As2O6Pb (space group P-31m), at 600 K by r2SCAN => lattice thermal conductivity within one 100 nm grain (a) 4.6 W/(m K), lattice thermal conductivity within one 100 nm grain (b) 4.6 W/(m K), lattice thermal conductivity within one 100 nm grain (c) 1.4 W/(m K)
TbTaO4 (space group C2/c), at 600 K by r2SCAN => lattice thermal conductivity within one 100 nm grain (a) 3.0 W/(m K), lattice thermal conductivity within one 100 nm grain (b) 2.0 W/(m K), lattice thermal conductivity within one 100 nm grain (c) 3.0 W/(m K)
Cu2MnGeTe2S2 (space group C2), at 300 K by r2SCAN => lattice thermal conductivity within one 100 nm grain (a) 2.2 W/(m K), lattice thermal conductivity within one 100 nm grain (b) 2.3 W/(m K), lattice thermal conductivity within one 100 nm grain (c) 2.4 W/(m K)
GaTe (space group R-3m), at 300 K by r²SCAN+rVV10 => lattice thermal conductivity within one 100 nm grain (a) 7.1 W/(m K), lattice thermal conductivity within one 100 nm grain (b) 7.1 W/(m K), lattice thermal conductivity within one 100 nm grain (c) 0.68 W/(m K)
AsTeY (space group Pnma), at 600 K by r²SCAN+rVV10 => lattice thermal conductivity within one 100 nm grain (a) 2.1 W/(m K), lattice thermal conductivity within one 100 nm grain (b) 2.9 W/(m K), lattice thermal conductivity within one 100 nm grain (c) 1.7 W/(m K)
LaOS (space group Cmce), at 600 K by r2SCAN => lattice thermal conductivity within one 100 nm grain (a) 1.2 W/(m K), lattice thermal conductivity within one 100 nm grain (b) 2.9 W/(m K), lattice thermal conductivity within one 100 nm grain (c) 2.8 W/(m K)
ordered Hg0.25Zn0.75O (space group Pmn21), at 300 K by r2SCAN => lattice thermal conductivity within one 100 nm grain (a) 3.4 W/(m K), lattice thermal conductivity within one 100 nm grain (b) 2.5 W/(m K), lattice thermal conductivity within one 100 nm grain (c) 3.8 W/(m K)
RbS2Tb (space group R-3m), at 600 K by r²SCAN+rVV10 => lattice thermal conductivity within one 100 nm grain (a) 2.0 W/(m K), lattice thermal conductivity within one 100 nm grain (b) 2.0 W/(m K), lattice thermal conductivity within one 100 nm grain (c) 1.1 W/(m K)